{"formula": "SnSi5C6", "sg": "Pmm2, #25", "xc": "GGA-PBEsol", "lowest zone-center optical phonon frequency (negative if imaginary) [cm⁻¹]": 137.3, "mean coefficient of linear thermal expansion at T = 300 K [ppm/°C]": 2.584, "Grüneisen γ(300 K)": 0.727, "C_p(300 K) [J/(mol K)]": 175.3, "entropy (298.15 K) [J/(mol K)]": 128.6}
{"formula": "Y3Sn2Si2", "sg": "C2/m", "xc": "r²SCAN", "convex hull distance ΔE_hull [meV/atom]": 69, "E_coh [eV per atom]": 4.75, "DOS at E_F [per eV per atom]": 0.44, "bare Sommerfeld coefficient [mJ/(mol K²)]": 7.21, "calculated density [g/cc]": 5.55, "formation energy with SOC [eV per atom]": -0.721}
{"formula": "CrW3S8", "sg": "P-6m2", "xc": "r²SCAN+rVV10", "vib. entropy (50 K) [J/(mol K)]": 18, "vib. entropy (100 K) [J/(mol K)]": 64, "vib. entropy (200 K) [J/(mol K)]": 174, "vib. entropy (298 K) [J/(mol K)]": 268, "vib. entropy (600 K) [J/(mol K)]": 458, "vib. entropy (1000 K) [J/(mol K)]": 607}
{"formula": "In3Pt2PdY3", "sg": "P-62m, #189", "xc": "r²SCAN", "convex hull distance ΔE_hull [meV/atom]": 0.0, "E_coh [eV per atom]": 4.96, "DOS at E_F [per eV per atom]": 0.71, "bare Sommerfeld coefficient [mJ/(mol K²)]": 15.03, "calculated density [g/cc]": 9.44, "formation energy with SOC [eV per atom]": -1.065}